First-principles data

At the DFT-PBEsol level, tetragonal NbRu₂Ta in P4/mmm, #123 shows a unit cell volume (4 atoms) of 62.28 Å³. At the DFT (r2SCAN) level, monoclinic Li₂O₁₃Si₆ in P2₁/c, #14 shows a conventional cell volume (Z = 2) of 535.5 Å³. According to DFT-PBEsol, PbHg2Te3 in P-3m1 has a conventional cell volume of 173.7 Å³, a number of formula units Z of 1 and a volume per atom of 28.95 Å³. According to r²SCAN+rVV10, chrysoberyl (beryllium aluminate) has a unit-cell volume of 226.5 Å³ and a number of atoms in the cell of 28. At the DFT (r2SCAN) level, monoclinic In₂MgPd₈ in C2/m, #12 shows a unit-cell volume of 349.8 Å³ and a number of formula units Z of 2. At the DFT-PBEsol level, tetragonal BiBrO₄SbY in I4/mmm, #139 shows a unit cell volume (Z = 4) of 523.7 Å³. At the hybrid DFT (HSE06) level, tetragonal H₅LiPdSr₂ in P4/mmm, #123 shows a cell volume V (Z = 1) of 117.8 Å³ and a volume per atom of 13.09 Å³. At the r²SCAN+rVV10 level, monoclinic S₂SeSr in C2/c, #15 shows a unit-cell volume of 439.7 Å³ and a number of formula units Z of 4. At the PET-OMAD-S (machine-learned potential) level, L12 AuCu₃ shows a volume of the unit cell of 51.11 Å³, a number of formula units Z of 1 and a volume per atom of 12.78 Å³. According to DFT (r2SCAN), hexagonal Ni₃ScSi₂ in P6/mmm, #191 has a volume of the conventional unit cell of 77.16 Å³, a number of atoms in the cell of 6 and a volume per atom of 12.86 Å³. At the DFT-PBEsol level, tetragonal P₈SSn₉ in I4/mmm, #139 shows a unit cell volume (36 atoms) of 761.4 Å³. At the DFT (r2SCAN) level, tetragonal O₆VW₂ in P4₂/mnm, #136 shows a volume of the unit cell of 193.9 Å³ and a number of atoms in the cell of 18. According to SevenNet-0 (machine-learned potential), hexagonal YN (yttrium nitride) in P6₃/mmc, #194 has a unit cell volume (4 atoms) of 69.50 Å³ and a volume per atom of 17.38 Å³. At the GAM level, Ba2LaTaSe6 in R-3 shows a unit-cell volume (hexagonal axes, 30 atoms) of 970.2 Å³. According to r²SCAN+rVV10, orthorhombic BaCdF₄ in Cmc2₁, #36 has a volume of the conventional unit cell of 397.9 Å³, a number of atoms in the cell of 24 and a volume per atom of 16.58 Å³. At the hybrid DFT (HSE06) level, cubic AuFe₄Sc in F4̄3m, #216 shows a conventional cell volume of 354.2 Å³, a number of atoms in the cell of 24 and a volume per atom of 14.76 Å³.